Simulation summary

At the DFT (r2SCAN) level, LaRhBi (No. 62) shows a field gradient Vzz (La) of 2.29 ×10²¹ V/m², a field gradient's asymmetry (La) of 0.52, a quadrupole coupling size (La) of 11.4 MHz, a highest NQR line (La) of 2.37 MHz, a field gradient Vzz (Rh) of 5.05 ×10²¹ V/m² and a field gradient's asymmetry (Rh) of 0.58.